Calculated properties

1. FePd2Co2Pt4 in Cm: PBEsol volume of the unit cell 246.3 Å³, number of formula units Z 2
2. berndtite (SnS2) in P-3m1: r²SCAN+rVV10 unit cell volume 69.24 Å³, number of formula units Z 1, volume per atom 23.08 Å³
3. Cs2NaAlBr6 in Fm-3m: LDA cell volume (Z = 4) 1191 Å³
4. NaCdAs in Pbca: HSEsol cell volume V 526.3 Å³, number of atoms in the cell 24
5. FeMn2 in P-3m1: rVV10 (remark: doubtful) volume of the unit cell 32.13 Å³, number of formula units Z 1
6. Ag2BiPO6 in R3: SevenNet-l3i5 (machine-learned potential) conventional cell volume (hexagonal axes, Z = 3) 400.0 Å³
7. Pd4PtIn5 in P4/mmm: r2SCAN volume of the unit cell (10 atoms) 174.8 Å³
8. PtNi6Au in P4/mmm: EAM (force field) conventional cell volume (Z = 1) 95.17 Å³
9. Pb3HgS2Se2 in R3m: r2SCAN unit cell volume (hexagonal axes) 821.7 Å³, number of formula units Z 3
10. NbTe5 in Cmcm: vdW-DF-cx unit cell volume (24 atoms) 719.5 Å³
11. HgZn3S4 in Amm2: PET-OMAD-S (machine-learned potential) volume of the conventional unit cell 330.0 Å³, number of atoms in the cell 16
12. InGaAlAs3 in P3m1: PBEsol unit cell volume 294.4 Å³, number of atoms in the cell 12
13. Cu8Au in Immm: PBEsol volume of the conventional unit cell 216.5 Å³, number of formula units Z 2, volume per atom 12.03 Å³
14. RbScBrCl2 in Cmcm: r²SCAN+rVV10 cell volume V (Z = 4) 554.4 Å³
15. Sr6Pt2Au in P-31m: r2SCAN cell volume (9 atoms) 350.0 Å³
16. Mn14VCo in P4/mmm: PBEsol volume of the conventional unit cell (16 atoms) 167.6 Å³
17. NaLaScNbO6 in C2/m: r2SCAN unit cell volume (40 atoms) 510.8 Å³
18. MgGaBi in F-43m: WC unit-cell volume (Z = 4) 322.5 Å³
19. B4As3N in P-43m: GFN1-xTB (tight binding) unit cell volume 90.10 Å³, number of formula units Z 1, volume per atom 11.26 Å³
20. Y4Cd4Al3Ga in Imm2: PET-OMat-S (machine-learned potential) conventional cell volume 549.3 Å³, number of formula units Z 2, volume per atom 22.89 Å³
21. Al2NP in R3m: PET-OMat-S+D3(BJ) (machine-learned potential) unit-cell volume (hexagonal axes) 177.4 Å³, number of formula units Z 3
22. Co4As3PS4 in Cm: r2SCAN unit cell volume 344.6 Å³, number of atoms in the cell 24, volume per atom 14.36 Å³
23. CsK2P in Fm-3m: PBEsol+D3(BJ)-ATM unit cell volume 482.0 Å³, number of formula units Z 4
24. FeCo2 in C2/m: PET-OMat-S (machine-learned potential) volume of the unit cell (12 atoms) 133.9 Å³, volume per atom 11.16 Å³
25. AlB2-type ScB2 in P6/mmm: SCAN cell volume (3 atoms) 29.96 Å³, volume per atom 9.985 Å³
26. WNiRh in Imm2: r2SCAN unit cell volume (Z = 2) 79.68 Å³
27. HSbS2 in C2/m: BEEF-vdW volume of the conventional unit cell 385.7 Å³, number of atoms in the cell 16, volume per atom 24.10 Å³
28. Cs3CoFeO5 in Pm: r²SCAN+U volume of the conventional unit cell (20 atoms) 436.2 Å³
29. Ti2Co3Al in Cmmm: PET-OMat-S (machine-learned potential) volume of the conventional unit cell 152.9 Å³, number of atoms in the cell 12, volume per atom 12.74 Å³
30. In2SiSe3 in P-1: r²SCAN+rVV10 cell volume V (12 atoms) 331.1 Å³, volume per atom 27.59 Å³
31. NbPt2Al in P4/mmm: r²SCAN+rVV10 unit cell volume (Z = 1) 60.37 Å³
32. Mg4SSe2Te in I-42m: r2SCAN cell volume (16 atoms) 430.1 Å³